Computed values

Ta7V2O9 (space group P4/mmm) by GGA-PBE → ρ_calc 11.45 g/cm³, energy relative to competing phases 41 meV/atom, cohesive energy of the solid 7.29 eV per atom, density of states at the Fermi level 0.45 per eV per atom